Formula & Space group & Theory & Result \\
\hline
Cs$_2$NaLaCl$_6$ & C2/m, no. 12 & r2SCAN+rVV10 & energy separation between the two highest valence bands 0.00 eV \\
NbRhIrZn & F-43m & r2SCAN & atomic volume 14.9 Å^3/atom \\